{"formula": "tetragonal LiAlBr4", "sg": "No. 112", "xc": "r²SCAN+rVV10", "dNN(Al–Br) [Å]": 2.31, "dNN(Li–Br) [Å]": 2.52}
{"formula": "Os3Lu on amorphous HfO2", "xc": "r2SCAN", "remark": "a learned potential made the glass", "metal work function after separation from the dielectric [eV]": 3.184, "work of separation with slabs frozen at the interface geometry [J/m²]": 3.398}
{"formula": "monoclinic SrCr5S8", "sg": "No. 8", "xc": "r2SCAN", "computed band gap Eg [eV]": 0.00}
{"formula": "tetragonal CuIn3Sb2Te2", "sg": "No. 115", "case": "n-type carriers", "xc": "r²SCAN with spin–orbit coupling", "remark": "The undoped crystal's own electrons and holes change the coefficient by 10 μV/K or more up to 10¹⁸ per cm³ at 600 K and up to 10¹⁹ at 900 K, and the second set's often at heavier doping and lower temperature too. Those values hang on the gap, and on giving electrons and holes the same relaxation time. r2SCAN usually makes a gap too narrow", "absolute Seebeck coefficient S(T = 300 K) at doping level N = 1e+18 cm⁻³ [μV K⁻¹]": -76, "absolute Seebeck coefficient S(T = 300 K) at doping level N = 1e+19 cm⁻³ [μV K⁻¹]": -65}
{"formula": "hexagonal Y3Mg3Ag2Au", "sg": "No. 189", "xc": "r2SCAN", "CIE L*": 84, "CIE 1976 a* coordinate": -3, "b*": 9, "C*": 9}
{"formula": "Ag2CdSnSe2S2", "sg": "Fmm2", "case": "Al on Sn's site, in the growth that favours it most", "xc": "r²SCAN+rVV10 with HSE06 band edges", "formation energy (charge 0, Fermi level at VBM) [eV]": 1.06, "formation energy (charge -1, Fermi level at VBM) [eV]": 1.11}
{"formula": "gallium(II) sulfide monolayer in contact with tantalum carbide (100)", "xc": "r²SCAN+rVV10", "unrelaxed interfacial cleavage energy [J/m²]": 0.695, "monolayer–substrate separation [Å]": 2.82, "contact work function [eV]": 3.64, "E_vac(with sheet) − E_vac(without sheet) [eV]": 0.251}
{"formula": "Ca5Mo2N7", "sg": "P-1", "case": "holes", "xc": "HSE06 with spin–orbit coupling", "maximum power factor per unit relaxation time (PF/τ) at 300 K [×10¹⁰ W/(m K² s)]": 5.5, "maximum power factor per unit relaxation time (PF/τ) at 600 K [×10¹⁰ W/(m K² s)]": 5.3, "maximum power factor per unit relaxation time (PF/τ) at 900 K [×10¹⁰ W/(m K² s)]": 4.2}